Compound, Symmetry, Method, Remark, Result
Li₂TeO₄ (lithium tellurate), Imma, r²SCAN+rVV10, -, net moment per formula unit 0.00 μB
LuGe2, Cmcm, DFT-PBEsol, -, magnetic moment 0.00 μB per formula unit
PuNi₅ intermetallic, P6/mmm, PBEsol+SOC, doubtful, magnetic moment per formula unit 1.08 μB
La3Ni8, P-4m2, DFT-r2SCAN, -, net moment per formula unit 0.00 μB
L12 TaRh3, Pm-3m, MS2, -, total spin moment per formula unit 0.00 μB
LiNb₁₄O₁₅ (lithium niobium oxide), Pmmm, DFT-r2SCAN, -, total magnetic moment 0.00 μB/formula unit
YHfF₇ (yttrium hafnium fluoride), P2₁, r²SCAN0, -, magnetic moment per formula unit 0.00 μB
Pd6Si2P, P-62m, DFT-r2SCAN, -, total spin moment 0.00 μB/formula unit
Ta₃Se₂ (tantalum selenide), I4/mmm, rev-vdW-DF2, -, total magnetic moment 0.00 μB per formula unit
NbAu₆Ni intermetallic, P4/mmm, DFT-PBEsol, doubtful: two programs disagree under PBEsol; another spin order may be lower, magnetic moment 1.27 μB/formula unit
Sc₂IrO₆ (scandium iridium oxide), P321, DFT-HSE06, -, total spin moment per formula unit 0.00 μB
Pd₂Al₂Ge (palladium aluminum germanide), P3̄m1, DFT-r2SCAN, -, net moment per formula unit 0.00 μB
CsTlAg₂Se₂ (cesium thallium silver selenide), P2₁/m, r²SCAN+rVV10, -, total spin moment 0.00 μB per formula unit
BaPb₆Cu₂S₈ (barium lead copper sulfide), P4₃32, DFT-r2SCAN, -, net magnetic moment 0.00 μB/formula unit
EuLa₂Ga₃ intermetallic, P4/mmm, DFT-PBEsol, another spin order may be lower, total magnetic moment per formula unit 6.80 μB
Co₂Ni₂Pt intermetallic, C2/m, DFT-r2SCAN, -, net magnetisation per formula unit 5.8 μB